First-principles data

1. orthorhombic VFeCoAu (space group #47): PET-OMat-S (machine-learned potential) K_0 141 GPa
2. Gd2Hf2O7 (space group Fd-3m), In substituting for Hf, 1 in 8: r2SCAN net magnetic moment of the simulation cell (spin only) 55 μ_B, largest on-site spin moment 6.924 μ_B
3. monoclinic Sn₄AsTe₂S (space group #10): r2SCAN+rVV10 5s-projected electron count per Sn site in the occupied bands 1.8, barycentre of the filled part of the Sn 5s band referenced to the Fermi energy -6.24 eV, 5p-projected electron count per Sn site in the occupied bands 1.9, 4s-projected electron count per As site in the occupied bands 1.7, barycentre of the filled part of the As 4s band referenced to the Fermi energy -10.73 eV, 4p-projected electron count per As site in the occupied bands 3.6
4. tetragonal Rb₂NiBr₅ (space group #107): r2SCAN+U+rVV10 shear modulus 5.4 GPa, Young's modulus 14.8 GPa, Poisson's coefficient ν 0.35, crystal density 3.96 g/cc, bulk modulus under hydrostatic loading 16.9 GPa, universal anisotropic index 0.68